| Crystal | Space group | Functional | Average distance from In to its 8 nearest neighbors [Å] |
|---|---|---|---|
| orthorhombic Al6 Fe8 Ga1 In1 | Fmmm | DFT (PBEsol) | 2.531 |